formula & symmetry & functional & remark & result & experiment \\
\hline
tetragonal calcium titanate & I4/mcm & r²SCAN & - & theoretical density 4.04 g/cm³; decomposition energy (negative if stable) 18 meV/atom; cohesive energy E$_{c}$ 6.49 eV/atom & CaTiO3 (perovskite, Pnma): density = 4 g/cm³ (approximate) \\
CuMn2O4 & I41/amd & r²SCAN+U & - & theoretical density 5.34 g/cm³ & CuMn2O4 (Fd-3m): density = 5.01 g/cm³ \\
Ir$_{2}$Co & P6$_{3}$mc & r²SCAN & - & theoretical density 18.45 g/cm³; cohesive energy E$_{c}$ 6.28 eV/atom; total density of states (TDOS) at E$_{F}$ 1.13 per eV per atom & - \\
non-crystalline 60Ta$_{2}$O$_{5}$–20.8BaO–19.2GeO$_{2}$ (mol%) & - & r²SCAN+rVV10 & a learned potential made the glass & mass per unit volume 7.03 g/cm³ & - \\
NiCo$_{2}$P & I-4 & r²SCAN+rVV10 & - & theoretical density 8.15 g/cm³; cohesive energy E$_{c}$ 4.93 eV/atom; total density of states (TDOS) at E$_{F}$ 0.459 per eV per atom & - \\
BaSr5As3 & C2/c & r²SCAN & - & theoretical density 3.86 g/cm³; decomposition energy (negative if stable) 29 meV/atom; cohesive energy E$_{c}$ 3.29 eV/atom & - \\
Pt$_{2}$Pd$_{3}$K$_{4}$Cs$_{6}$C$_{10}$ & C2/m & r²SCAN & - & theoretical density 4.36 g/cm³; decomposition energy (negative if stable) 10 meV/atom & - \\
amorphous Al79Zr21 oxide & - & r²SCAN+rVV10 & a learned potential made the glass & mass per unit volume 3.81 g/cm³ & - \\
IrNi$_{2}$Fe$_{2}$ & Pmmm & r²SCAN & - & theoretical density 11.64 g/cm³; decomposition energy (negative if stable) 51 meV/atom; cohesive energy E$_{c}$ 5.26 eV/atom; total density of states (TDOS) at E$_{F}$ 0.53 per eV per atom & - \\
H$_{3}$CdSBr$_{3}$ & P1 & rev-vdW-DF2 & - & theoretical density 3.511 g/cm³; average nearest-neighbor distance 1.935 Å; unit-cell edge length a 4.525 Å; lattice constant b 6.180 Å; cell length c 6.570 Å; average distance from the Br site to its 2 nearest neighbors 2.472 Å & - \\
AuY$_{2}$Si$_{3}$ & Fmmm & r²SCAN & - & theoretical density 6.41 g/cm³; decomposition energy (negative if stable) -25 meV/atom; cohesive energy E$_{c}$ 5.12 eV/atom; total density of states (TDOS) at E$_{F}$ 0.32 per eV per atom & - \\
silver selenite (Ag$_{2}$SeO$_{3}$) & P-3 & r²SCAN+rVV10 & - & theoretical density 6.56 g/cm³; cohesive energy E$_{c}$ 3.47 eV/atom & Ag2SeO3 (P21/c): density = 5.93 g/cm³ (298 K) \\
YLa$_{5}$Ge$_{4}$ & I-4 & r²SCAN & - & theoretical density 5.98 g/cm³; decomposition energy (negative if stable) 54 meV/atom; cohesive energy E$_{c}$ 4.80 eV/atom; total density of states (TDOS) at E$_{F}$ 0.69 per eV per atom & - \\
Hf2ZrTaB4 & Pm & r²SCAN & - & theoretical density 11.10 g/cm³; decomposition energy (negative if stable) 47 meV/atom; cohesive energy E$_{c}$ 7.18 eV/atom; total density of states (TDOS) at E$_{F}$ 0.36 per eV per atom & - \\
MoAcO$_{3}$ & Pnma & r²SCAN+U & - & theoretical density 8.75 g/cm³; decomposition energy (negative if stable) -105 meV/atom & - \\
BaSiTe$_{3}$ & P-1 & r²SCAN+rVV10 & - & theoretical density 5.11 g/cm³; decomposition energy (negative if stable) 65 meV/atom; cohesive energy E$_{c}$ 3.79 eV/atom & - \\
non-crystalline 75.8SiO$_{2}$–20.5Al$_{2}$O$_{3}$–3.7B$_{2}$O$_{3}$ (mol%) & - & r²SCAN+rVV10 & a learned potential made the glass & density (d) 2.368 g/cm³; modulus of elasticity 71.502 GPa; average coordination number of the cations 3.977; bond length averaged over all bonds 1.657 Å; formation energy per atom -2.972 eV/atom & - \\
a-Fe$_{56}$Ta$_{19}$P$_{17}$Nb$_{8}$ & - & r²SCAN & a learned potential made the glass & density (d) 9.719 g/cm³; ⟨CN⟩ 12.22; bond length averaged over all bonds 2.668 Å; formation energy per atom -0.137 eV/atom & - \\
GaCuGeP$_{3}$ & P2 & r²SCAN+rVV10 & - & theoretical density 4.44 g/cm³; decomposition energy (negative if stable) 42 meV/atom; cohesive energy E$_{c}$ 3.88 eV/atom; total density of states (TDOS) at E$_{F}$ 0.11 per eV per atom & - \\
NiAs-type BiRh & P6$_{3}$/mmc & r²SCAN & - & theoretical density 12.32 g/cm³; decomposition energy (negative if stable) -27 meV/atom; cohesive energy E$_{c}$ 4.05 eV/atom; total density of states (TDOS) at E$_{F}$ 0.59 per eV per atom & density = 12.5 g/cm³ (X-ray) \\
ErCs$_{3}$Te$_{3}$ & C2/m & r²SCAN+rVV10 & - & theoretical density 4.36 g/cm³; decomposition energy (negative if stable) 47 meV/atom & - \\
Nb$_{4}$CuTe$_{2}$Se$_{6}$ & C2/m & r²SCAN+rVV10 & - & theoretical density 6.76 g/cm³ & - \\
non-crystalline 78ZnO–22HfO$_{2}$ (mol%) & - & r²SCAN+rVV10 & a learned potential made the glass & density (d) 6.740 g/cm³; modulus of elasticity 97.614 GPa; average coordination number of the cations 4.603; bond length averaged over all bonds 2.016 Å; formation energy per atom -2.164 eV/atom & - \\
FeRuP3 & C2/m & r²SCAN+rVV10 & - & theoretical density 6.01 g/cm³; decomposition energy (negative if stable) 213 meV/atom; cohesive energy E$_{c}$ 4.85 eV/atom; total density of states (TDOS) at E$_{F}$ 0.23 per eV per atom & - \\